First-principles data

Within r²SCAN+rVV10 with HSE06 band edges, the Pm-3m TbZn(100)/Pc Ag2ZnSiO4(010) interface (remark: this method failed a lab check: a barrier's change between two metals on one substrate; 4f levels left out) is found to have an electron barrier of 0.08 eV and a hole barrier of 2.10 eV.

Within r2SCAN, tetragonal Ti3Ru2Ag (P4/mmm, #123) is found to have an absorption of a small sphere in water (400 to 700 nm) of 9.2 μm²/μm³ and an absorption of a small sphere in water (700 to 1350 nm) of 4.2 μm²/μm³.

monoclinic lutetium metaphosphate (Cc, #9) was studied in r2SCAN, where its mean electron effective mass equals 0.54 m_e.

Within r2SCAN, LaNiPdSnSb (P4/nmm) is found to have a wavelength (dip in reflectance) of 460 nm and a reflectance (dip in reflectance) of 38 %.

amorphous Zr29Ti28Sr23Si20 oxide was studied in r²SCAN+rVV10 (remark: a learned potential made the glass; this method failed its lab check; its conductivities tend to be low), where its Allen-Feldman thermal conductivity at 300 K equals 0.789 W/(m K) and its thermal diffusivity at 300 K equals 0.353 mm²/s.

trigonal BaSn2 (P-3m1, #164) was studied in r2SCAN, where its percent change of axes for 1 percent of volume (a) equals 0.24 and its percent change of axes for 1 percent of volume (c) equals 0.51.

Tl3TaSe2S2 (Fmm2) was studied in r²SCAN+rVV10, where its net magnetic moment equals 0.0 μB/atom.

monoclinic Sc2MoO4(TeO3)2 (P2_1/c, #14) was studied in r2SCAN, where its net magnetic moment equals 0.0 μB/atom.

Within r2SCAN, orthorhombic Mn2ZrWO8 (Cmmm, #65) is found to have a mean spins with what they induce (Mn) of 3.94 μB.

rhombohedral Ca2YBiO6 (R3, #146) (at 300 K) was studied in r2SCAN, where its cubic forces at classical thermal displacements percent of harmonic equals 16, its four phonon percent of heat carrying phonons scattering equals 3 and its tunnelling percent of conductivity equals 4.

Ta on amorphous HfO2 was studied in r2SCAN (remark: a learned potential made the glass; this method failed a lab check: effective work function on HfO₂), where its effective work function equals 3.74 eV.

Within r²SCAN with HSE06 band edges, S on P's site in Sr3P14 (P21/c) (site 4e at 0.43 0.55 0.82) (remark: further charges may be stable) is found to have an emission width at 300 K (hole capture at charge 0) of 0.46 eV.

Within the learned potential PET-MAD, at its own relaxed structure and not DFT's, triclinic Sr2As (P1, #1) is found to have a volume in a learned potential, at its own relaxed structure of 35.20 Å³ per atom, a formation energy in a learned potential, at its own relaxed structures of -1.099 eV per atom and an energy above rivals in a learned potential, at its own relaxed structures of 36 meV per atom.

NaRbBi2Se4 (C2) was studied in r2SCAN, where its mean electron effective mass equals 0.40 m_e.

the P2_1/m HfSe3(001)/Pm-3m LaAlO3(110) interface was studied in r²SCAN+rVV10, where its work of separation equals 0.45 J/m², its shortest distance across equals 3.32 Å and its interface dipole equals -0.37 eV.

ZnInON (Pca21) was studied in r2SCAN, where its rms displacement at 298 K (O, a) equals 0.080 Å, its rms displacement at 298 K (O, b) equals 0.080 Å, its rms displacement at 298 K (O, c) equals 0.083 Å, its rms displacement at 298 K (N, a) equals 0.080 Å, its rms displacement at 298 K (N, b) equals 0.078 Å and its rms displacement at 298 K (N, c) equals 0.084 Å.